With r2SCAN+rVV10, we obtain for orthorhombic Ba₂PdZrSe₅ in Cmc2₁ an average volume per atom of 27.0 Å3/atom.
With DFT-r2SCAN, we obtain for Na2CaRu4P4 in I4/mmm a density ρ of 5.43 g cm⁻³, a cohesive energy of 4.74 eV per atom and a D(EF) of 0.304 per eV per atom.
Calculations on orthorhombic Gd₃NbO₇ in Cmcm with DFT-r2SCAN yield a TCW of -15 K.
With r2SCAN with spin–orbit coupling, we obtain for holes in LiCaSb in Pnma (remark: The undoped crystal's own electrons and holes change the coefficient by 10 μV/K or more up to 10¹⁸ per cm³ at 900 K, and the second set's often at heavier doping and lower temperature too. Those values hang on the gap, and on giving electrons and holes the same relaxation time. r2SCAN usually makes a gap too narrow. HSE06 gives these bands a gap of 1.06 eV) a peak relaxation-time-normalized power factor at 300 K of 2.9 ×10¹⁰ W/(m K² s), a peak relaxation-time-normalized power factor at 600 K of 9.8 ×10¹⁰ W/(m K² s) and a peak relaxation-time-normalized power factor at 900 K of 18 ×10¹⁰ W/(m K² s).
With DFT-r2SCAN, we obtain for monoclinic Sr₂PtGeN in P2₁/m (remark: metallic, and in good metals electrons carry most of the heat) a B/G of 3.26, a vl of 3.44 km s⁻¹, a transverse acoustic velocity of 1.60 km s⁻¹, a vm of 1.81 km s⁻¹, a TD of 189 K and a minimum lattice thermal conductivity κ_min of 0.46 W/m-K.
Calculations on a WS₂/In2Se3-up van der Waals heterostructure with r2SCAN+rVV10 with HSE06 band edges yield a conduction-band edge of WS₂ above that of In₂Se₃-up of 1.45 eV.
Calculations on valence-band holes in tetragonal CaGeN₂ in I-42d with r2SCAN with spin–orbit coupling yield a Seebeck coefficient at 600 K and a carrier concentration of 1e+18 cm⁻³ of 615 μV/K, a Seebeck coefficient at 600 K and a carrier concentration of 1e+19 cm⁻³ of 417 μV/K, a Seebeck coefficient at 600 K and a carrier concentration of 1e+20 cm⁻³ of 230 μV/K and a Seebeck coefficient at 600 K and a carrier concentration of 1e+21 cm⁻³ of 111 μV/K.
Calculations on valence-band holes in tetragonal Zr₂Ni₂AlBi in I-42d with r2SCAN with spin–orbit coupling (remark: The undoped crystal's own electrons and holes change the coefficient by 10 μV/K or more up to 10¹⁹ per cm³ at 600 K and up to 10²⁰ at 900 K, and the second set's often at heavier doping and lower temperature too. Those values, of which some even have their sign reversed, hang on the gap, and on giving electrons and holes the same relaxation time. HSE06 gives these bands a gap of 0.68 eV) yield a Seebeck coefficient at 600 K and a carrier concentration of 1e+18 cm⁻³ of 83 μV/K, a Seebeck coefficient at 600 K and a carrier concentration of 1e+19 cm⁻³ of 582 μV/K, a Seebeck coefficient at 600 K and a carrier concentration of 1e+20 cm⁻³ of 403 μV/K and a Seebeck coefficient at 600 K and a carrier concentration of 1e+21 cm⁻³ of 209 μV/K.
Calculations on cubic Sr₄MnSn₃O₁₂ in Im-3m with r2SCAN+U yield a net magnetization of 0.00 μB per atom.
Calculations on rhombohedral Al₄PAs₂Sb in R3m with MS0 yield a conduction-band effective mass of 0.34 m_e.
Calculations on monoclinic Pb₂Cd₃(SeO₃)₄I₂ in P2/c with r2SCAN shifted to the HSE06 gap yield a n∞ of 2.03, an optical permittivity ε_opt of 4.13, an index of refraction at 589 nm of 2.10, a static electronic birefringence of 0.117, a Δn(589 nm) of 0.131 and an Abbe number of 20.
With r2SCAN+rVV10, we obtain for FrTbCdSe3 in Cmcm a dNN(Cd–Se) of 2.59 angstrom, a dNN(Tb–Se) of 2.91 angstrom and a dNN(Fr–Se) of 3.67 angstrom.
With r2SCAN+D3(BJ), we obtain for C4H5N3Te in P-1 (remark: doubtful) a conduction-band effective mass of 1.79 m_e.
Calculations on orthorhombic BaSi₂B₂O₈ in Pnma with DFT-r2SCAN yield a maximum polar LO phonon wavenumber of 1218 cm⁻¹.
With r2SCAN+rVV10, we obtain for amorphous Zr57Al33Hf10 oxide (remark: a learned potential made the glass; this method failed its lab check; its conductivities tend to be low) a harmonic Allen-Feldman heat conductivity at 300 K of 1.02 W/m-K and a thermal diffusivity α at 300 K of 0.406 mm²/s.
Calculations on monoclinic PtPdSe₄ in P2₁/c (+1.5% isotropic strain within the (001) plane) with DFT-PBEsol (remark: doubtful: the gap is so narrow that the bands may be crossed or inverted) yield a calculated minimum direct energy gap of 0.632 eV.
With DFT-HSE06, we obtain for a complex of substitutional Ca on the Hf site and substitutional S on the O site (CaHf–SO) in monoclinic hafnium oxide in P2₁/c (remark: Ca_Hf–S_O(+4) may not be converged; the host may rearrange around Ca_Hf(0)) a binding energy Eb for (Ca_Hf–S_O)⁺⁴ formed from Ca_Hf⁰ + S_O⁺⁴ (energy cost of separating the pair) of 3.10 eV.
Calculations on tetragonal Fe₂Ru₉Au in P4/mmm with PET-OMat-S (machine-learned potential) yield an average volume per atom of 13.6 Å3/atom.
In experiments on U3O8 (Cmcm), the density is 8.38 g/cm³ (β, orthorhombic). With r2SCAN+U, we obtain for beta-triuranium octoxide an energy above the hull (EAH) of 0.0 meV atom⁻¹ and a density ρ of 8.23 g cm⁻³.
With DFT-r2SCAN, we obtain for rhombohedral KNa₂HgF₆ in R3 a Curie point of 19 K, a TMF of 24 K, a TCW of 24 K and a magnon bandwidth of 17 meV.
With DFT-r2SCAN, we obtain for monoclinic PaCrAl in C2/m a resistivity–mean free path product along the worst axis of 23.4 ×10⁻¹⁶ Ω m².
With DFT-r2SCAN, we obtain for tetragonal YHf₂Pt₂ in I4/mmm a hyperbolic bandwidth of 0.00 eV and an absorptive part ε2 of the interband dielectric function averaged from 800 to 2500 nm of 24.
With DFT-HSE06, we obtain for substitutional N on the O site (NO) in trigonal SrCa₂O₃ in P-3m1 (crystallographic site 1b, atomic coordinates (0, 0, 0.5)) (remark: further charges may be stable) a (+1/0) level relative to the valence band maximum of 1.09 eV, a (+1/0) level's depth below the conduction band minimum of 3.91 eV, a (0/-1) level relative to the valence band maximum of 2.53 eV and a (0/-1) level's depth below the conduction band minimum of 2.47 eV.
With DFT-r2SCAN, we obtain for Ba2Sr3Ga4 in P21/c a resistivity–mean free path product along the worst axis of 119 ×10⁻¹⁶ Ω m².
With DFT-r2SCAN, we obtain for orthorhombic Mg₂RuH₄ in Cmcm an absolute value of the nuclear quadrupole coupling constant of ruthenium of 34.4 MHz and a highest nuclear quadrupole resonance frequency of ruthenium of 9.36 MHz.
With DFT-PBEsol, we obtain for RhAgIr6 in P4/mmm an average volume per atom of 14.2 Å3/atom.
Calculations on Ti2Rh2Cu2InAl in P-4m2 with DFT-r2SCAN yield an absolute value of the nuclear quadrupole coupling constant of aluminum of 1.53 MHz and a highest nuclear quadrupole resonance frequency of aluminum of 0.458 MHz.
With DFT-r2SCAN, we obtain for monoclinic SrNb₂V₂O₁₁ in Cm a conduction-band effective mass of 1.30 m_e.
Calculations on rhombohedral Ni₄Zn in R-3m with DFT-r2SCAN yield a D(EF) of 1.00 per eV per atom.
With HSE06 with spin–orbit coupling, we obtain for valence-band holes in orthorhombic LiLa₄AuO₈ in Cmmm (remark: The holes are so heavy that they may hop rather than move in bands, which the calculation assumes) a Seebeck coefficient at 600 K and a carrier concentration of 1e+18 cm⁻³ of 810 μV/K, a Seebeck coefficient at 600 K and a carrier concentration of 1e+19 cm⁻³ of 612 μV/K, a Seebeck coefficient at 600 K and a carrier concentration of 1e+20 cm⁻³ of 414 μV/K and a Seebeck coefficient at 600 K and a carrier concentration of 1e+21 cm⁻³ of 218 μV/K.
Calculations on Ca2Co2P2N in C2/m with DFT-HSE06 yield a max abs(m) in Co atomic spheres of 1.51 μ_B and a max abs(m) in N atomic spheres of 0.22 μ_B.
With DFT-HSE06, we obtain for orthorhombic Ba₃SrHf₄O₁₂ in Amm2 (+1.2% isotropic strain within the (001) plane) a calculated band gap Eg of 5.26 eV.